{"formula": "MnLi3AsO6", "sg": "C2", "xc": "r2SCAN+U", "avg. Bader vol. (Li) [Å^3]": 2.9, "avg. Bader vol. (Mn) [Å^3]": 6.6, "avg. Bader vol. (As) [Å^3]": 5.8, "avg. Bader vol. (O) [Å^3]": 13.1}
{"formula": "Pd3RhSb2", "sg": "Ibam", "xc": "DFT-r2SCAN", "avg. Bader vol. (Rh) [Å^3]": 15.9, "avg. Bader vol. (Pd) [Å^3]": 17.6, "avg. Bader vol. (Sb) [Å^3]": 18.9}
{"formula": "ZnFe2C", "sg": "R3m", "xc": "DFT-r2SCAN", "avg. Bader vol. (Fe) [Å^3]": 10.0, "avg. Bader vol. (Zn) [Å^3]": 13.8, "avg. Bader vol. (C) [Å^3]": 8.2}
{"formula": "Au2AgCa2", "sg": "P4/mbm", "xc": "DFT-r2SCAN", "avg. Bader vol. (Ca) [Å^3]": 13.9, "avg. Bader vol. (Ag) [Å^3]": 28.7, "avg. Bader vol. (Au) [Å^3]": 30.8}